Simulation summary

Formula	Symmetry	Functional	Result	experimental value
Hf2Pd2Cu2InAl	P-4m2, no. 115	r2SCAN	E above hull 15 meV per atom; E_coh 4.88 eV atom⁻¹; total DOS at the Fermi energy 0.36 per eV per atom; γ_band 6.80 mJ/(mol K²); calculated density 10.76 g cm⁻³; heat of formation with spin-orbit effects included -0.543 eV atom⁻¹	-
Mo3Pd2N	P4132	r2SCAN	E above hull 0.0 meV per atom; E_coh 5.22 eV atom⁻¹; total DOS at the Fermi energy 0.27 per eV per atom; γ_band 3.84 mJ/(mol K²); calculated density 10.76 g cm⁻³	-
Cs4IrH6	R-3c	r²SCAN+rVV10	E above hull 60 meV per atom; E_coh 2.61 eV atom⁻¹; total DOS at the Fermi energy 0.20 per eV per atom; γ_band 5.1 mJ/(mol K²); calculated density 4.01 g cm⁻³; heat of formation with spin-orbit effects included -0.361 eV atom⁻¹	-
Pb3Gd8O8	C2/m, no. 12	r2SCAN	E above hull 0.0 meV per atom; E_coh 6.16 eV atom⁻¹; total DOS at the Fermi energy 0.05 per eV per atom; γ_band 2.5 mJ/(mol K²); calculated density 8.79 g cm⁻³; heat of formation with spin-orbit effects included -2.842 eV atom⁻¹	-
Pd12Cu6Bi	R-3, no. 148	r2SCAN	E above hull 42 meV per atom; E_coh 4.04 eV atom⁻¹; total DOS at the Fermi energy 0.62 per eV per atom; γ_band 27.9 mJ/(mol K²); calculated density 11.32 g cm⁻³; heat of formation with spin-orbit effects included -0.086 eV atom⁻¹	-
Hf2Zr3TaN6	C2/m, no. 12	r2SCAN	E above hull 92 meV per atom; E_coh 7.31 eV atom⁻¹; total DOS at the Fermi energy 0.36 per eV per atom; γ_band 10.1 mJ/(mol K²); calculated density 10.65 g cm⁻³; heat of formation with spin-orbit effects included -1.769 eV atom⁻¹	-
BaCaF2	R-3m	r2SCAN	E above hull 65 meV per atom; E_coh 4.59 eV atom⁻¹; total DOS at the Fermi energy 0.14 per eV per atom; γ_band 1.28 mJ/(mol K²); calculated density 3.40 g cm⁻³	-
diiron silicide (Fe2Si)	Cmcm, no. 63	r2SCAN	E above hull 70 meV per atom; E_coh 4.83 eV atom⁻¹; total DOS at the Fermi energy 0.68 per eV per atom; γ_band 4.83 mJ/(mol K²); calculated density 6.79 g cm⁻³	Fe2Si (phase not stated): density = 7 g/cm³
Y2MgAg	P4/mmm, no. 123	r2SCAN	E above hull 14 meV per atom; E_coh 3.41 eV atom⁻¹; total DOS at the Fermi energy 0.91 per eV per atom; γ_band 8.60 mJ/(mol K²); calculated density 5.02 g cm⁻³	-
HfMnSi	Pnma, no. 62	r2SCAN	E above hull 0.0 meV per atom; E_coh 5.48 eV atom⁻¹; total DOS at the Fermi energy 0.24 per eV per atom; γ_band 1.71 mJ/(mol K²); calculated density 9.26 g cm⁻³; heat of formation with spin-orbit effects included -0.725 eV atom⁻¹	-
CrNi6Au	P4/mmm, no. 123	r2SCAN	E above hull 108 meV per atom; E_coh 4.28 eV atom⁻¹; total DOS at the Fermi energy 0.92 per eV per atom; γ_band 17.28 mJ/(mol K²); calculated density 10.72 g cm⁻³; heat of formation with spin-orbit effects included 0.061 eV atom⁻¹	-
Rh4Pt8In	C2/m	r2SCAN	E above hull 36 meV per atom; E_coh 5.47 eV atom⁻¹; total DOS at the Fermi energy 1.08 per eV per atom; γ_band 33.1 mJ/(mol K²); calculated density 17.55 g cm⁻³; heat of formation with spin-orbit effects included -0.113 eV atom⁻¹	-
NbCr4Sn	F-43m, no. 216	r2SCAN	E above hull 272 meV per atom; E_coh 3.72 eV atom⁻¹; total DOS at the Fermi energy 0.55 per eV per atom; γ_band 7.74 mJ/(mol K²); calculated density 8.41 g cm⁻³; heat of formation with spin-orbit effects included 0.215 eV atom⁻¹	-
Zr5O2N5	Cm, no. 8	r2SCAN	E above hull 64 meV per atom; E_coh 7.10 eV atom⁻¹; total DOS at the Fermi energy 0.09 per eV per atom; γ_band 2.5 mJ/(mol K²); calculated density 6.45 g cm⁻³	-
V6MoCr5	Cmmm, no. 65	r2SCAN	E above hull 56 meV per atom; E_coh 4.24 eV atom⁻¹; total DOS at the Fermi energy 1.04 per eV per atom; γ_band 29.4 mJ/(mol K²); calculated density 7.03 g cm⁻³	-
MgZn4Ga2	P-1, no. 2	r2SCAN	E above hull 73 meV per atom; E_coh 1.90 eV atom⁻¹; total DOS at the Fermi energy 0.24 per eV per atom; γ_band 3.99 mJ/(mol K²); calculated density 6.14 g cm⁻³	-